Crystal & Symmetry & Functional & HSE06 thermal pressure coefficient at 300 K [MPa/K] & Reuss bound on the bulk modulus at 300 K calculated with the HSE06 hybrid functional [GPa] & Specific heat at constant pressure at 300 K calculated with HSE06 [J/(mol K)] & Coefficient of thermal expansion α$_a$ at 300 K calculated with the HSE06 hybrid functional [ppm/°C] & Axial TEC (1/b)(db/dT) at 300 K from HSE06 [ppm/°C] & Coefficient of linear thermal expansion α$_c$ along c at 300 K calculated with the HSE06 hybrid functional [ppm/°C] \\
\hline
MgZrO$_3$ & R3c & first-order quasi-harmonic phonons in HSE06 (with r2SCAN's k-mesh correction) & 3.83 & 158.4 & 96.5 & 7.4 & 7.4 & 9.2 \\